Computed values

MACE-MPA-0 (machine-learned potential) run on Be2SnSiP4 in I-4, +1% biaxial strain in the (001) plane finished: strain-induced change in total energy = 1.340 meV/atom, half-trace of the in-plane stress tensor (compression negative) = 1.157 GPa
GGA-PBEsol run on CuScS2 in I-42d, sheared by +1.12% between the [001] and [110] axes finished: strain-induced change in total energy = 0.123 meV/atom, tangential stress = 0.167 GPa
PET-MAD-S 1.6 (machine-learned potential) run on PbSnTe2 in P4/mmm, -2.25% biaxial strain parallel to (001) finished: strain-induced change in total energy = 12.38 meV/atom, half-trace of the in-plane stress tensor (compression negative) = -2.796 GPa
r2SCAN+D3(BJ) run on SrLu2S2H4 in I4/mmm, uniaxial strain ∥ [100]: +0.5% finished: strain-induced change in total energy = 0.169 meV/atom, σ (uniaxial, tension positive) = 0.753 GPa